{"formula": "IrCo5Pt2", "sg": "Amm2", "xc": "DFT-PBEsol", "cell volume V (16 atoms) [Å³]": 195.9}
{"formula": "MnAl3As4", "sg": "P-43m", "xc": "DFT (r2SCAN)", "cell volume V (Z = 1) [Å³]": 184.7}
{"formula": "ordered Sn0.75Si0.25", "sg": "Imm2", "xc": "GFN1-xTB (tight binding)", "cell volume V (16 atoms) [Å³]": 490.8}
{"formula": "SrZnSn3", "sg": "I4mm", "xc": "SOGGA11", "cell volume V (10 atoms) [Å³]": 296.4, "volume per atom [Å³]": 29.64}
{"formula": "Ba2ZnTeO6", "sg": "Fm-3m", "xc": "DFT (r2SCAN)", "cell volume V [Å³]": 540.8, "number of formula units Z": 4}
{"formula": "Zr3Ga3Al2", "sg": "Pmmm", "xc": "r²SCAN+SOC", "cell volume V [Å³]": 145.0, "number of formula units Z": 1}
{"formula": "Fe47CuGe16", "sg": "I4/mmm", "xc": "DFT (r2SCAN)", "cell volume V [Å³]": 1577, "number of atoms in the cell": 128}
{"formula": "CoFe2AsTe5", "sg": "P-1", "xc": "r²SCAN+rVV10", "cell volume V [Å³]": 364.0, "number of atoms in the cell": 18}
{"formula": "Cu3ZnNi4O12", "sg": "Im-3", "xc": "r²SCAN+U", "cell volume V [Å³]": 360.0, "number of atoms in the cell": 40, "volume per atom [Å³]": 9.000}
{"formula": "MgZn3Te4", "sg": "P-4m2", "xc": "r²SCAN+rVV10", "cell volume V [Å³]": 469.8, "number of formula units Z": 2}
{"formula": "HfZrO4", "sg": "Pc", "xc": "DFT-PBEsol", "cell volume V [Å³]": 132.7, "number of atoms in the cell": 12}
{"formula": "MgRu2O8", "sg": "P1", "xc": "r²SCAN+rVV10", "cell volume V [Å³]": 178.5, "number of atoms in the cell": 11}